Crystal  Space group  System  Functional  Remark  Result  observed
Sc2MgN  No. 194  -  DFT-r2SCAN  -  shear modulus 39.1 GPa; E 101 GPa; Poisson ratio (ν) 0.29; calculated density 2.99 g/cm3; inverse volume compressibility 78.4 GPa; elastic anisotropy (universal index) 3.9  -
Cd2ZnTe2Se  No. 36  vacancy on the tellurium sublattice (V_Te)  r2SCAN+rVV10 with HSE06 band edges  -  transition level (0/2+) above E_v 0.68 eV; transition level (0/2+) below E_c 1.07 eV  -
Li5Au6Ge  No. 71  -  DFT-r2SCAN  -  calculated density 11.77 g/cm3; ΔE vs. competing phases 21 meV per atom; energy of cohesion 3.14 eV per atom; D(E_F) 0.20 per eV per atom  -
Hf2MoGa  No. 123  -  DFT-r2SCAN  -  interband part of Im ε(ω) at a photon energy of 3 eV 26; interband part of Im ε(ω) at a photon energy of 5 eV 7.8  -
rock-salt scandium phosphide  -  -  DFT-HSE06  -  calculated energy gap 0.00 eV  band gap = 1.1 eV (p to d gap)
RuO2H  No. 4  -  r2SCAN+DMFT at 600 K  with mostly assumed scattering  paramagnetic DMFT electronic thermal conductivity at 600 K 3.0 W/m-K; paramagnetic PF (DMFT, 600 K) 4.9 μW/(cm K²)  -
MgInGaO4  No. 74  indium-site zinc (Zn_In), 1 in 4  DFT-HSE06  doubtful: it includes the strain energy of another functional's geometry  energy of substitution 2.52 eV  -
Nb4VW3Al4  No. 10  -  DFT-r2SCAN  -  volume 16.3 Å³/atom  -
AlVWO6  No. 163  -  r2SCAN+U  -  energy separation to the next valence band of the same spin 0.11 eV  -
NiAgTe  No. 129  -  HISS  -  volume 18.3 Å³/atom  -
hexagonal Co(0001)/cubic CdF2(111) Schottky contact  -  -  r2SCAN+rVV10 with HSE06 band edges  this method failed a lab check: a barrier's change between two metals on one substrate  n-type barrier height 0.587 eV; p-type barrier height 4.64 eV  -
ordered CoNiAs0.25P0.75  No. 107  at 2.5 GPa  r2SCAN+SOC  -  mean density of states in a window of roughly ±0.4 eV centred on E_F 0.348 states/eV per atom  -
Zr8Sn4CN3  P-3m1  -  DFT-r2SCAN  -  ρλ product along the least favorable axis 52.2 ×10⁻¹⁶ Ω m²  -
RhBi2  No. 14  neutral vacancy on the bismuth sublattice (V_Bi), site 4e at 0.35 0.64 0.13, Bi-rich  DFT-r2SCAN  -  E_form 2.40 eV  -
HfTiFeIr  No. 216  -  DFT-r2SCAN  -  modulus of the Hf atomic spin moment with SO coupling 0.18 μ_B; modulus of the Ti atomic spin moment with SO coupling 0.50 μ_B; modulus of the Fe atomic spin moment with SO coupling 1.96 μ_B; modulus of the Ir atomic spin moment with SO coupling 0.17 μ_B; total spin mag. moment incl. SO coupling 0.98 μB per formula unit  -
Lu2GeTe  No. 166  -  DFT-r2SCAN  -  calculated density 8.81 g/cm3; ΔE vs. competing phases -47 meV per atom; energy of cohesion 4.96 eV per atom; D(E_F) 0.10 per eV per atom  -